First-principles data

r2SCAN gives Ni7Zn6Ge2 (Fd-3m) an ε1 at 633 nm of -6.0 and an imaginary part of the relative permittivity at 633 nm of 11.
r2SCAN gives PdPt6In (P4/mmm) an ε1 at 633 nm of -15 and an imaginary part of the relative permittivity at 633 nm of 21.
r²SCAN+rVV10 predicts that CaLa2ScSe4 (P2/m) has an ε1 at 633 nm of 0.00 and an imaginary part of the relative permittivity at 633 nm of 2.2.
r2SCAN gives Sc8CoGa3 (P6_3mc) an ε1 at 633 nm of 2.5 and an imaginary part of the relative permittivity at 633 nm of 21.
r2SCAN gives YCo6Si6 (P6/mmm) an ε1 at 633 nm of 0.09 and an imaginary part of the relative permittivity at 633 nm of 10.
r2SCAN predicts that CuHf4N3 (R-3m) has an ε1 at 633 nm of -9.4 and an imaginary part of the relative permittivity at 633 nm of 17.
r2SCAN predicts that Mg5Ag4Ga4 (I4/m) has an ε1 at 633 nm of -27 and an imaginary part of the relative permittivity at 633 nm of 23.
r2SCAN predicts that CaRh3Zn2 (P6/mmm) has an ε1 at 633 nm of -16 and an imaginary part of the relative permittivity at 633 nm of 21.
r2SCAN predicts that La7Ru2Ag2 (Cmmm) has an ε1 at 633 nm of 0.60 and an imaginary part of the relative permittivity at 633 nm of 18.
r2SCAN predicts that Sr2Pt3AgSi4 (P-4m2) has an ε1 at 633 nm of -9.3 and an imaginary part of the relative permittivity at 633 nm of 12.
r2SCAN predicts that RhCu2Zn4 (Cmmm) has an ε1 at 633 nm of -14 and an imaginary part of the relative permittivity at 633 nm of 17.
r2SCAN gives ScIrSi (Pnma) an ε1 at 633 nm of 12 and an imaginary part of the relative permittivity at 633 nm of 15.
r2SCAN gives RuNbO4 (I41md) an ε1 at 633 nm of 11 and an imaginary part of the relative permittivity at 633 nm of 4.8.
r2SCAN predicts that SrNi2In3 (Cmcm) has an ε1 at 633 nm of 1.0 and an imaginary part of the relative permittivity at 633 nm of 16.
r2SCAN gives Y2Au4ZnSi3 (P-4m2) an ε1 at 633 nm of 4.3 and an imaginary part of the relative permittivity at 633 nm of 13.
r2SCAN gives RhIr (P4/mmm) an ε1 at 633 nm of -32 and an imaginary part of the relative permittivity at 633 nm of 40.
r2SCAN predicts that Y2Mg3Ag4 (P-3m1) has an ε1 at 633 nm of -9.8 and an imaginary part of the relative permittivity at 633 nm of 10.
r²SCAN+rVV10 predicts that TlNiS (P2_1/c) has an ε1 at 633 nm of 7.4 and an imaginary part of the relative permittivity at 633 nm of 14.
r²SCAN+rVV10 predicts that Sr2Ag4InBi3 (P-4m2) has an ε1 at 633 nm of 2.0 and an imaginary part of the relative permittivity at 633 nm of 14.
r2SCAN predicts that Sr2In3Sn2 (C2/m) has an ε1 at 633 nm of -9.6 and an imaginary part of the relative permittivity at 633 nm of 23.
r2SCAN predicts that Nb2RhCu (P4/mmm) has an ε1 at 633 nm of -18 and an imaginary part of the relative permittivity at 633 nm of 25.
r2SCAN predicts that HfRu5Ga4 (P4/mmm) has an ε1 at 633 nm of 6.3 and an imaginary part of the relative permittivity at 633 nm of 10.
r2SCAN gives Ni5AgGa4 (P4/mmm) an ε1 at 633 nm of -5.6 and an imaginary part of the relative permittivity at 633 nm of 11.
r2SCAN predicts that Zr2PdGe2 (C2/m) has an ε1 at 633 nm of 4.7 and an imaginary part of the relative permittivity at 633 nm of 21.
r2SCAN gives WNi4Pt4 (I4/mmm) an ε1 at 633 nm of -9.1 and an imaginary part of the relative permittivity at 633 nm of 40.
r2SCAN gives La6AgAl5 (Cmmm) an ε1 at 633 nm of -1.9 and an imaginary part of the relative permittivity at 633 nm of 23.
r²SCAN+rVV10 gives Y2SnTe (I41/amd) an ε1 at 633 nm of 5.7 and an imaginary part of the relative permittivity at 633 nm of 12.
r2SCAN predicts that Sc8AsSe3S4 (R-3m) has an ε1 at 633 nm of -3.4 and an imaginary part of the relative permittivity at 633 nm of 4.7.
r2SCAN gives Ti6VRh5 (Cmmm) an ε1 at 633 nm of -8.1 and an imaginary part of the relative permittivity at 633 nm of 27.
r2SCAN gives LaPdPtSb2 (P4/nmm) an ε1 at 633 nm of 5.2 and an imaginary part of the relative permittivity at 633 nm of 18.
r2SCAN gives LaZn12 (I4/mmm) an ε1 at 633 nm of -12 and an imaginary part of the relative permittivity at 633 nm of 45.
r2SCAN gives Ti2WZn (Fm-3m) an ε1 at 633 nm of -4.4 and an imaginary part of the relative permittivity at 633 nm of 26.